First-principles data

| compound | space group | functional | density [g/cm³] | cohesive energy [eV/atom] | states at Fermi level [per eV per atom] |
|---|---|---|---|---|---|
| cubic HfFe4P12 | Im-3 | r²SCAN | 5.60 | 4.29 | 0.051 |